We ran r2SCAN+rVV10 on Pa2PuS6 (space group #12) and found that its volume of the conventional unit cell is 500.2 Å³ and its number of atoms in the cell is 18.